Calculated properties

the trigonal TaMo₅ (10-10) surface [P-3m1] (15.5 Å film) was studied in PBEsol, where its E_vac − EF equals 4.14 eV.

Within r2SCAN, orthorhombic CaNiSi₃ [Cmmm] is found to have a theoretical energy band gap of 0.00 eV.

Sc3Mn2Ga6 [Pnma] was studied in r2SCAN, where its resistivity–mean free path product along the worst axis equals 85.4 ×10⁻¹⁶ Ω m².

Within r²SCAN+D4, ZrSe5 [Cmcm] is found to have an interlayer slip barrier per unit area of 2.61 meV Å⁻² and an energy barrier for interlayer sliding at the more resistant gap if two exist of 2.61 meV Å⁻².